DFT results

r2SCAN run on Ac1 F8 Sb1 in P21/m finished: mean Bader effective charge Q_B of Ac = 2.52 e, mean Bader effective charge Q_B of Sb = 3.42 e, mean Bader effective charge Q_B of F = -0.74 e
r2SCAN+rVV10 run on Ba3 Fe1 Se6 U1 in R-3c finished: mean Bader effective charge Q_B of Ba = 1.45 e, mean Bader effective charge Q_B of Fe = 1.01 e, mean Bader effective charge Q_B of U = 1.90 e, mean Bader effective charge Q_B of Se = -1.21 e
r2SCAN+U run on Fe1 O7 Sb1 Sr3 in I4mm finished: mean Bader effective charge Q_B of Sr = 1.61 e, mean Bader effective charge Q_B of Fe = 1.85 e, mean Bader effective charge Q_B of Sb = 3.10 e, mean Bader effective charge Q_B of O = -1.40 e
r2SCAN run on Ag4 Al2 Sr3 in C2/m finished: mean Bader effective charge Q_B of Sr = 1.36 e, mean Bader effective charge Q_B of Ag = -1.25 e, mean Bader effective charge Q_B of Al = 0.46 e
r2SCAN run on Na2ReF7 in C2/c finished: mean Bader effective charge Q_B of Na = 0.92 e, mean Bader effective charge Q_B of Re = 2.93 e, mean Bader effective charge Q_B of F = -0.68 e
r2SCAN run on Ga3 Ir4 Mg1 in P4/mmm finished: mean Bader effective charge Q_B of Mg = 1.64 e, mean Bader effective charge Q_B of Ir = -1.05 e, mean Bader effective charge Q_B of Ga = 0.86 e
r2SCAN+rVV10 run on At3 N1 Sr3 in C2/m finished: mean Bader effective charge Q_B of Sr = 1.46 e, mean Bader effective charge Q_B of N = -1.94 e, mean Bader effective charge Q_B of At = -0.81 e
r2SCAN run on YAg3S3 in R-3 finished: mean Bader effective charge Q_B of Ag = 0.40 e, mean Bader effective charge Q_B of Y = 2.04 e, mean Bader effective charge Q_B of S = -1.08 e
r2SCAN run on Ni1 Sr1 Zn1 in P-6m2 finished: mean Bader effective charge Q_B of Sr = 1.32 e, mean Bader effective charge Q_B of Ni = -0.85 e, mean Bader effective charge Q_B of Zn = -0.47 e
r2SCAN run on Se6 V1 Zr3 in R-3 finished: mean Bader effective charge Q_B of Zr = 1.86 e, mean Bader effective charge Q_B of V = 1.24 e, mean Bader effective charge Q_B of Se = -1.14 e
r2SCAN+U run on F6 Na1 Tl2 W1 in C2/m finished: mean Bader effective charge Q_B of Na = 0.91 e, mean Bader effective charge Q_B of Tl = 0.89 e, mean Bader effective charge Q_B of W = 2.18 e, mean Bader effective charge Q_B of F = -0.81 e
r2SCAN run on Al4 Au1 Pt3 Y2 in P-4m2 finished: mean Bader effective charge Q_B of Y = 1.81 e, mean Bader effective charge Q_B of Pt = -3.08 e, mean Bader effective charge Q_B of Au = -1.75 e, mean Bader effective charge Q_B of Al = 1.84 e
r2SCAN run on Ga1 Rh1 Zr4 in I422 finished: mean Bader effective charge Q_B of Zr = 0.81 e, mean Bader effective charge Q_B of Rh = -1.83 e, mean Bader effective charge Q_B of Ga = -1.41 e
r2SCAN+U run on Cu3 F12 La1 Tl2 in P-1 finished: mean Bader effective charge Q_B of Tl = 0.91 e, mean Bader effective charge Q_B of La = 2.41 e, mean Bader effective charge Q_B of Cu = 1.54 e, mean Bader effective charge Q_B of F = -0.74 e
r2SCAN+rVV10 run on Sb1 Se3 Te1 in P21/m finished: mean Bader effective charge Q_B of Sb = 0.99 e, mean Bader effective charge Q_B of Te = 0.52 e, mean Bader effective charge Q_B of Se = -0.51 e
r2SCAN run on Al1 Ba2 Sn2 in Ibam finished: mean Bader effective charge Q_B of Ba = 1.23 e, mean Bader effective charge Q_B of Al = 0.81 e, mean Bader effective charge Q_B of Sn = -1.63 e
r2SCAN run on Mn3 Sc1 Si2 in P6/mmm finished: mean Bader effective charge Q_B of Sc = 1.61 e, mean Bader effective charge Q_B of Mn = 0.02 e, mean Bader effective charge Q_B of Si = -0.83 e
r2SCAN+U run on AlVO3 in P-1 finished: mean Bader effective charge Q_B of Al = 2.59 e, mean Bader effective charge Q_B of V = 1.95 e, mean Bader effective charge Q_B of O = -1.51 e
r2SCAN run on Ge1 Si1 Ta1 in P3212 finished: mean Bader effective charge Q_B of Ta = 1.00 e, mean Bader effective charge Q_B of Ge = -0.54 e, mean Bader effective charge Q_B of Si = -0.46 e
r2SCAN run on Ir3 Ta1 Zr2 in Immm finished: mean Bader effective charge Q_B of Zr = 1.77 e, mean Bader effective charge Q_B of Ta = 1.63 e, mean Bader effective charge Q_B of Ir = -1.72 e
r2SCAN+rVV10 run on Cs1 Sb1 Se4 Sr1 in P21/m finished: mean Bader effective charge Q_B of Cs = 0.82 e, mean Bader effective charge Q_B of Sr = 1.54 e, mean Bader effective charge Q_B of Sb = 1.17 e, mean Bader effective charge Q_B of Se = -0.88 e
r2SCAN+rVV10 run on Br8 Hg2 In1 Rb1 in P-1 finished: mean Bader effective charge Q_B of Rb = 0.87 e, mean Bader effective charge Q_B of Hg = 0.74 e, mean Bader effective charge Q_B of In = 1.52 e, mean Bader effective charge Q_B of Br = -0.48 e
r2SCAN run on Cr1 Mn2 Na3 Se6 in C2/m finished: mean Bader effective charge Q_B of Na = 0.85 e, mean Bader effective charge Q_B of Mn = 1.22 e, mean Bader effective charge Q_B of Cr = 1.30 e, mean Bader effective charge Q_B of Se = -1.05 e
r2SCAN+rVV10 run on Ni1 Se7 Ta2 in C2/m finished: mean Bader effective charge Q_B of Ni = 0.37 e, mean Bader effective charge Q_B of Ta = 1.84 e, mean Bader effective charge Q_B of Se = -0.58 e